- a-Si0.59La0.22Sr0.19O1.7: DFT-HSE06 (remark: a learned potential made the glass) calculated energy gap including band tails 5.520 eV
- SiYLaON glass (31 at.% Si, 4.5 at.% Y, 1.9 at.% La, 45.1 at.% O and 17.6 at.% N): DFT-r2SCAN (remark: a learned potential made the glass) calculated energy gap including band tails 3.498 eV